Computed values

Hf2Sn in P63/mmc, (10-10) surface plane
functional: r2SCAN+rVV10
work function: 3.83 eV

chalcopyrite CuGaTe2, temperature: 300
functional: DFT-r2SCAN
lattice thermal conductivity in its best direction at 300 K by the Boltzmann equation in r2SCAN: 11.77 W/(m K)
mean lattice thermal conductivity with one isotope of each element at 300 K by the Boltzmann equation in r2SCAN: 12.02 W/(m K)
share of the heat-carrying phonons' scattering that is by four-phonon collisions at 300 K by the Boltzmann equation in r2SCAN: 15.0 %
free path beyond which half of the heat is carried at 300 K by the Boltzmann equation in r2SCAN: 174.5 nm
lattice thermal conductivity along a at 300 K by the Boltzmann equation in r2SCAN: 11.77 W/(m K)
lattice thermal conductivity along b at 300 K by the Boltzmann equation in r2SCAN: 11.77 W/(m K)
expt.: thermal conductivity 0.064 W/(cm K), or 6.4 W/(m K) (chalcopyrite)